Computed values

Within r²SCAN, MgTi2In3 (P4/mmm) is found to have a position of the reflectivity dip of 720 nm and a minimum reflectance of the dip of 52 %. Within r²SCAN, LaAgSbO (P4/nmm) is found to have a position of the reflectivity dip of 620 nm and a minimum reflectance of the dip of 9 %. Ba₂Au₆Sn₃ (P6̄2m) was studied in r²SCAN, where its position of the reflectivity dip equals 490 nm and its minimum reflectance of the dip equals 44 %. Within r²SCAN, MgAg2ZnAl (P3m1) is found to have a position of the reflectivity dip of 730 nm and a minimum reflectance of the dip of 35 %. Y₃Rh₄ (R3̄) was studied in r²SCAN, where its position of the reflectivity dip equals 460 nm and its minimum reflectance of the dip equals 43 %. Ba₃CaZn₄ (P4/mmm) was studied in r²SCAN, where its position of the reflectivity dip equals 630 nm and its minimum reflectance of the dip equals 55 %. SrNi (Cmcm) was studied in r²SCAN, where its position of the reflectivity dip equals 600 nm and its minimum reflectance of the dip equals 46 %. Within r²SCAN, Ni3Au2Ga2 (R-3m) is found to have a position of the reflectivity dip of 460 nm and a minimum reflectance of the dip of 39 %. BiIn₃Te₄ (Immm) was studied in r2SCAN+rVV10, where its position of the reflectivity dip equals 740 nm and its minimum reflectance of the dip equals 48 %. Within r²SCAN, Y₆Al₂N (Fm3̄m) is found to have a position of the reflectivity dip of 540 nm and a minimum reflectance of the dip of 49 %. CaLa3Pt8 (R3m) was studied in r²SCAN, where its position of the reflectivity dip equals 490 nm and its minimum reflectance of the dip equals 49 %. HfCo₄Zn (F4̄3m) was studied in r²SCAN, where its position of the reflectivity dip equals 480 nm and its minimum reflectance of the dip equals 50 %. Within r²SCAN, pyrochlore iridate Eu₂Ir₂O₇ is found to have a position of the reflectivity dip of 670 nm and a minimum reflectance of the dip of 1 %. MgAgAu₄Zn₂ (R3̄m) was studied in r²SCAN, where its position of the reflectivity dip equals 560 nm and its minimum reflectance of the dip equals 69 %. Within r²SCAN, Rh5B4 (P63/mmc) is found to have a position of the reflectivity dip of 400 nm and a minimum reflectance of the dip of 43 %. Within r²SCAN, Ti₅Pt₃O (P6₃/mcm) is found to have a position of the reflectivity dip of 520 nm and a minimum reflectance of the dip of 48 %.